DFT results

- Ca$_3$MgTe$_4$ (#123), (111)-oriented surface, CaTe-terminated, with CaTe and MgTe beneath and, on the other side, CaTe-terminated, with MgTe beneath: r2SCAN+rVV10 average surface formation energy 0.52 J/m², average of the principal surface stresses (mean of both faces, tension positive) 0.4 N/m
- ordered Na$_{0.5}$Li$_{0.5}$Si$_6$C$_6$ (#156): r2SCAN meta-GGA cell volume per atom 11.1 Å3/atom
- Ca$_2$Sn$_3$O$_8$ (#186): r2SCAN meta-GGA (remark: signs depend on the cell's orientation) electronic term of the EO tensor element r$_{33}$ 0.92 pm/V, electronic term of the EO tensor element r$_{13}$ -0.05 pm/V, electronic term of the EO tensor element r$_{51}$ -0.06 pm/V
- Sr$_2$LiCuP$_2$ (#25): PET-MAD-S 1.6 (machine-learned potential) formation energy from the elements -1.01 eV atom⁻¹